K3Ag2CrTe3 (space group P4/nmm, tetragonal) was studied in r2SCAN meta-GGA, where its magnetic moment equals 0.00 μB/formula unit.
Within r2SCAN+U, Cu2Zn3(SO4)2(OH)6·4H2O (space group P-1, triclinic) is found to have a magnetic moment of 0.00 μB/formula unit.
Within HSE06 hybrid DFT, AgMn2TlTe4 (space group I-42m, tetragonal) is found to have a magnetic moment of 0.00 μB/formula unit.
Within GGA-PBE, ThRhAs (space group P6_3mc, hexagonal) is found to have a magnetic moment of 0.00 μB/formula unit.
Ta2AuC (space group P6_3/mmc, hexagonal) was studied in GGA-PBEsol, where its magnetic moment equals 0.00 μB/formula unit.
NaLi2VO4 (space group Pc, monoclinic) was studied in r2SCAN meta-GGA, where its magnetic moment equals 0.00 μB/formula unit.
Within r2SCAN meta-GGA, Sc3PdC4 (space group Immm) is found to have a magnetic moment of 0.00 μB/formula unit.
Within r2SCAN+rVV10, C2Te (space group R-3m, rhombohedral) is found to have a magnetic moment of 0.00 μB/formula unit.
Within r2SCAN meta-GGA, Ca3MnNb2O9 (space group P-3m1, trigonal) (remark: another spin order may be lower) is found to have a magnetic moment of 5.00 μB/formula unit.
Within r2SCANh, Hg2CdSe3 (space group Cc, monoclinic) is found to have a magnetic moment of 0.00 μB/formula unit.
Within r2SCAN+rVV10, RbNa(OH)2 (space group I4/mcm, tetragonal) is found to have a magnetic moment of 0.00 μB/formula unit.
BaPa2O6 (space group Immm, orthorhombic) was studied in r2SCAN meta-GGA, where its magnetic moment equals 0.00 μB/formula unit.
Fe2TiSi (space group Fm-3m) was studied in r2SCAN+rVV10, where its magnetic moment equals 0.00 μB/formula unit.
Within r2SCAN meta-GGA, AgZn5C3 (space group P-1, triclinic) is found to have a magnetic moment of 0.00 μB/formula unit.
CaMgS2 (space group R-3m, rhombohedral) was studied in r2SCAN+rVV10, where its magnetic moment equals 0.00 μB/formula unit.
Within r2SCAN+U, HgFe2TaO6 (space group P-1, triclinic) is found to have a magnetic moment of 0.00 μB/formula unit.